Calculated properties

crystal, symmetry, theory, result, experiment
C10H9N3O2, No. 4, r2SCAN+rVV10 shifted to the HSE06 gap, static index of refraction (electronic only) 1.75; ε_∞ 3.08; index of refraction n for 589 nm light 1.80; long-wavelength birefringence 0.201; optical anisotropy Δn (589 nm) 0.228; Abbe's number 25, -
orthorhombic BaBr2, Pnma, r2SCAN+rVV10 shifted to the HSE06 gap, static index of refraction (electronic only) 1.88; ε_∞ 3.52; index of refraction n for 589 nm light 1.91; long-wavelength birefringence 0.013; optical anisotropy Δn (589 nm) 0.014; Abbe's number 34, refractive index 1.793 (at 589 nm)
MoTeS, No. 160, r2SCAN+rVV10 shifted to the HSE06 gap, "static index of refraction (electronic only) 3.80; ε_∞ 14.5; index of refraction n for 589 nm light 5.08; long-wavelength birefringence 0.859; optical anisotropy Δn (589 nm) 1.521; E_onset (direct absorption, α = 1/μm) 1.84 eV", -
Y2CS, No. 194, r2SCAN shifted to the HSE06 gap, "static index of refraction (electronic only) 3.27; ε_∞ 10.7; index of refraction n for 589 nm light 3.15; long-wavelength birefringence 0.384; optical anisotropy Δn (589 nm) 0.390; E_onset (direct absorption, α = 1/μm) 0.98 eV", -